Formula  Space group  Theory  Result
Ga$_5$Rh$_6$Si  #71  r2SCAN meta-GGA  convex hull distance ΔE$_{hull}$ 42 meV per atom; atomization energy per atom 5.00 eV per atom; total DOS at the Fermi energy 0.32 per eV per atom; unrenormalised electronic heat capacity coefficient 9.1 mJ/(mol K²); mass density 10.24 g/cm^3
Ba4Os6O18Cl  I23  r2SCAN meta-GGA  convex hull distance ΔE$_{hull}$ 0.0 meV per atom; atomization energy per atom 5.62 eV per atom; total DOS at the Fermi energy 0.20 per eV per atom; unrenormalised electronic heat capacity coefficient 13.3 mJ/(mol K²); mass density 8.06 g/cm^3; E$_{form}$ (SOC) -1.859 eV per atom
cubic perovskite cesium cadmium fluoride (CsCdF3)  -  r2SCAN meta-GGA  constant-volume heat capacity (Cv, 50 K) 43.0 J/(mol K); constant-volume heat capacity (Cv, 100 K) 80.0 J/(mol K); constant-volume heat capacity (Cv, 200 K) 107.0 J/(mol K); constant-volume heat capacity (Cv, 298 K) 115.5 J/(mol K); constant-volume heat capacity (Cv, 600 K) 122.5 J/(mol K); constant-volume heat capacity (Cv, 1000 K) 124.0 J/(mol K)
melilite-type Be$_2$Dy$_2$GeO$_7$  -  r2SCAN meta-GGA  constant-volume heat capacity (Cv, 50 K) 29 J/(mol K); constant-volume heat capacity (Cv, 100 K) 77 J/(mol K); constant-volume heat capacity (Cv, 200 K) 155 J/(mol K); constant-volume heat capacity (Cv, 298 K) 204 J/(mol K); constant-volume heat capacity (Cv, 600 K) 266 J/(mol K); constant-volume heat capacity (Cv, 1000 K) 286 J/(mol K)